1. Ti2Cu3 in P4/nmm: r2SCAN magnetic moment per formula unit 0.41 μB